Computed values

| crystal | symmetry | case | functional | remark | result |
|---|---|---|---|---|---|
| Ti3CAs | Cmcm, no. 63 | - | r2SCAN meta-GGA | - | Ti-3d N(EF) per eV per Ti atom 0.70; C-2p N(EF) per eV per C atom 0.053; As-4s N(EF) per eV per As atom 0.007; As-4p N(EF) per eV per As atom 0.050 |
| RbScTeS | R-3m, no. 166 | elements: metals | r2SCAN+rVV10 | - | minimum site-exchange energy of two unlike atoms 2.64 eV |
| Na3VO2S2 | Pbca | - | r2SCAN meta-GGA | - | electron effective mass along the b axis 13 mₑ; electron effective mass along [001] 22 mₑ; electron effective mass along a 24 mₑ |
| Ge(100) [Fd-3m] with a Rb2HgO2(001) [I4/mmm] overlayer, coincidence cell 2 | - | - | r2SCAN+rVV10 with HSE06 band edges | - | valence-band offset (Rb2HgO2 minus Ge) -0.711 eV; conduction-band offset (Rb2HgO2 minus Ge) 2.01 eV |
| orthorhombic RuB2 | - | [001], [100] shear strain component = +0.75% | DFT (PBEsol) | - | density of states within about 0.2 eV of the Fermi energy 0.214 states/eV per atom; strain energy Es 0.149 meV per atom; σ_shear 0.739 GPa |
| Sr2Bi2O2S3 | C2/m | at 300 K | r2SCAN meta-GGA | - | phononic part of the thermal conductivity for heat flow along the crystallographic a axis 1.2 W m-1 K-1; b-axis lattice thermal conductivity 2.8 W m-1 K-1; κ_lat (c axis) 0.96 W m-1 K-1 |
| CaMgPt2Al2 | P-3m1, no. 164 | - | r2SCAN meta-GGA | - | C11 185 GPa; C12 77.3 GPa; C13 52.3 GPa; C33 73.9 GPa; C44 31.7 GPa; C14 2.9 GPa |
| Cu2FeSiS4 | I-42m, no. 121 | at a temperature of 600 K | r2SCAN meta-GGA | - | phonon frequency below which 50% of the heat is carried 42 cm-1; phonon frequency below which 90% of the heat is carried 78 cm-1 |
| Ho5Sb3 | P6_3/mcm, no. 193 | - | r2SCAN+rVV10 | metallic, and in good metals electrons carry most of the heat | K/G 1.76; longitudinal acoustic velocity 3.79 km s⁻¹; transverse elastic wave velocity vt 2.16 km s⁻¹; average sound velocity 2.40 km s⁻¹; Debye temperature 240 K; κ_min 0.51 W m-1 K-1 |
| AgSnF6 | P-1, no. 2 | temperature: 300, mass of: Sn, mass: 47.9 | Boltzmann equation in the hybrid HSE06, with Sn's mass set to 47.9 | - | mean frequency-normalised phonon broadening at 300 K from HSE06 Boltzmann transport with one element's atomic mass artificially changed 6.41 %; wave-like tunneling fraction of κL at 300 K from the HSE06 Boltzmann transport equation with one element's atomic mass altered 20.35 %; HSE06-BTE ratio of four-phonon to total scattering for heat-conducting modes at T = 300 K, with the mass of one atomic species altered 36.3 %; phonon mean free path at 50% cumulative lattice thermal conductivity at 300 K (BTE, HSE06, one element's mass changed) 4.5 nm |
| Yb2FeS4 | Fd-3m | - | r2SCAN meta-GGA | - | mass density 5.53 g/cc; energy relative to the most stable decomposition products 47 meV per atom; cohesive energy per atom 4.56 eV per atom; density of states at the Fermi level 1.01 per eV per atom |
| Hf2Te3 | R-3, no. 148 | migration of the Te interstitial, path: the easiest that leads in all three directions | r2SCAN+rVV10 on a learned potential's paths | - | activation energy for migration in all three dimensions 1.41 eV |